Calculated properties

C$_{10}$H$_6$Cl$_2$AuI$_4$N$_2$ (space group P$\bar{1}$), -3% biaxial strain in the (001) plane, other dimensions held; HSE06+D3(BJ); density of states within about 0.4 eV of the Fermi energy 0.112 states/eV per atom; strain energy 3.614 meV per atom; average in-plane normal stress (+ tensile, − compressive) -1.215 GPa
Pt2Al3 (space group P-3m1), Y substituting for Pt, 1 in 12; r2SCAN meta-GGA; density of states within about 0.4 eV of the Fermi energy 0.190 states/eV per atom
manganese copper oxide (MnCu$_2$O$_5$) (space group C2/m), neutral Mn-on-Cu antisite (4-fold site), 32-atom cell; r2SCAN meta-GGA; density of states within about 0.4 eV of the Fermi energy 0.250 states/eV per atom; spin polarization P close to the Fermi level 64.69 %; total magnetization of the cell 8 Bohr magnetons; max. atomic spin moment m$_s$ 2.802 Bohr magnetons
Mo3B2 (space group P4/mbm); DFT-LDA; density of states within about 0.4 eV of the Fermi energy 0.511 states/eV per atom
Ge$_2$Si$_3$C$_2$ (space group R3m); r2SCAN meta-GGA; density of states within about 0.4 eV of the Fermi energy 0.121 states/eV per atom
magnesium iridium zinc silicide (Mg$_3$Ir$_2$ZnSi$_2$) (space group P3m1); rVV10; density of states within about 0.4 eV of the Fermi energy 0.259 states/eV per atom
nickel silicide (NiSi) (space group Pmmn), Al substituting for Si, 6.25% Al; GGA-PBEsol; density of states within about 0.4 eV of the Fermi energy 0.255 states/eV per atom
V12GaCoRh2 (space group Fm-3); BLYP; density of states within about 0.4 eV of the Fermi energy 1.165 states/eV per atom
LaYMgAl intermetallic (space group P4mm); TASK; density of states within about 0.4 eV of the Fermi energy 0.518 states/eV per atom
Pt12AuSb3 (space group P4/mmm), Zn substituting for Pt (site 1 of 5), 1 in 24; SG4; density of states within about 0.4 eV of the Fermi energy 0.549 states/eV per atom
Nb5Si3 (space group I4/mcm), Sc substituting for Nb (site 3 of 3), 10% Sc; HSE06 hybrid DFT; density of states within about 0.4 eV of the Fermi energy 0.265 states/eV per atom
Fe$_3$PdNi$_{12}$ intermetallic (space group P4/mmm), +3% shear strain between [001] and [110]; GGA-PBEsol; density of states within about 0.4 eV of the Fermi energy 0.998 states/eV per atom; spin polarization P close to the Fermi level -53.42 %; max. atomic spin moment m$_s$ 2.833 Bohr magnetons; strain energy 4.367 meV per atom; shear component of the stress tensor 4.273 GPa
BaSrCuO$_2$Se (space group I4/mmm), +0.5% biaxial strain in the (001) plane; optB88-vdW; density of states within about 0.4 eV of the Fermi energy 0.374 states/eV per atom
ordered PtS$_{0.25}$Se$_{1.75}$ (space group P3m1); BEEF-vdW; density of states within about 0.4 eV of the Fermi energy 0.219 states/eV per atom
NaCl-type InSe; AM05; density of states within about 0.4 eV of the Fermi energy 0.470 states/eV per atom
Sc$_3$Fe$_4$Ge$_2$Si$_2$ (space group Immm), neutral missing Sc atom (6-fold site), 33-atom cell; HSE06 hybrid DFT (remark: not the ground state); density of states within about 0.4 eV of the Fermi energy 0.330 states/eV per atom; spin polarization P close to the Fermi level -15.19 %; total magnetization of the cell 31.01 Bohr magnetons; max. atomic spin moment m$_s$ 2.944 Bohr magnetons
barium copper antimonide (Ba$_3$Cu$_4$Sb$_4$) (space group C2/m); BEEF-vdW; density of states within about 0.4 eV of the Fermi energy 0.243 states/eV per atom
SnGe$_3$S$_2$Se$_6$ (space group Pm); DFT-LDA; density of states within about 0.4 eV of the Fermi energy 0.320 states/eV per atom
Ba$_2$Al$_2$P$_2$O (space group I4/mmm); r2SCAN meta-GGA; density of states within about 0.4 eV of the Fermi energy 0.358 states/eV per atom
Ba$_2$Cd$_2$Au$_4$ZnAg (space group C222); r2SCAN meta-GGA; density of states within about 0.4 eV of the Fermi energy 0.396 states/eV per atom; Voigt–Reuss–Hill shear modulus 12.56 GPa; VRH-averaged elastic modulus E 35.20 GPa; highest Γ-point phonon frequency of the simulation cell 138.2 cm-1; ν$_H$ 0.401; longitudinal sound velocity v$_l$ (polycrystalline) 2.780 km/s
V$_4$CrCo intermetallic (space group P4/mmm), neutral Co-on-Cr antisite, 24-atom cell; HSE06 hybrid DFT; density of states within about 0.4 eV of the Fermi energy 0.689 states/eV per atom
Sr$_6$RhPt intermetallic (space group P$\bar{3}$1c), neutral Pt self-interstitial, 32-atom cell; r2SCAN meta-GGA; density of states within about 0.4 eV of the Fermi energy 0.561 states/eV per atom
VPt$_9$Pd$_2$ intermetallic (space group P4/mmm), Au substituting for Pt (site 4 of 4), 1 in 36; r2SCAN meta-GGA; density of states within about 0.4 eV of the Fermi energy 1.212 states/eV per atom; spin polarization P close to the Fermi level 16.03 %; max. atomic spin moment m$_s$ 1.524 Bohr magnetons
Sc$_6$AsP$_4$Bi (space group C2/m); GGA-PBEsol; density of states within about 0.4 eV of the Fermi energy 0.196 states/eV per atom